First-principles data

[HSE06] Li2BeCl4 (space group No. 121): lowest zone-center optical phonon frequency (negative if imaginary) = 75.91 cm-1
[PET-OMat-S (machine-learned potential)] pseudocubic Si3P4 (space group No. 215): lowest zone-center optical phonon frequency (negative if imaginary) = 167.4 cm-1
[r²SCAN] Ti2N2O (space group No. 36): lowest zone-center optical phonon frequency (negative if imaginary) = 116.0 cm-1, isotropic average of the lattice thermal conductivity tensor at 300 K = 11.02 W/m-K, average lattice thermal conductivity of the isotopically pure crystal at 300 K = 11.09 W/m-K
[PET-OMAD-S (machine-learned potential)] ω-niobium (space group No. 191), uniaxial strain ε = +3% along [1-100]: lowest zone-center optical phonon frequency (negative if imaginary) = -177.7 cm-1
[PBEsol] MoV2Si (space group No. 40): lowest zone-center optical phonon frequency (negative if imaginary) = 189.8 cm-1
[HSE06] LaZn4Ba (space group No. 216): lowest zone-center optical phonon frequency (negative if imaginary) = 81.55 cm-1
[PET-OMat-S (machine-learned potential)] AlHgCsCl6 (space group No. 149): lowest zone-center optical phonon frequency (negative if imaginary) = 36.58 cm-1
[r²SCAN] 33R-silicon carbide, +0.5% (11-20) biaxial strain: lowest zone-center optical phonon frequency (negative if imaginary) = 85.43 cm-1
[PET-MAD-S 1.6 (machine-learned potential)] SnNi (space group No. 194), +1.5% strain along the [0001] axis, no transverse cell relaxation: lowest zone-center optical phonon frequency (negative if imaginary) = 131.4 cm-1
[PBEsol] Cd2BeTe3 (space group No. 9): lowest zone-center optical phonon frequency (negative if imaginary) = 34.98 cm-1
[r²SCAN] Na5H4Cl (space group No. 71): lowest zone-center optical phonon frequency (negative if imaginary) = 15.42 cm-1, average high-frequency dielectric constant = 2.753, direction-averaged n(0) = 1.659
[r²SCAN] AgAuCl6 (space group No. 149), +1.12% shear deformation between [0001] and [1-100]: lowest zone-center optical phonon frequency (negative if imaginary) = 46.93 cm-1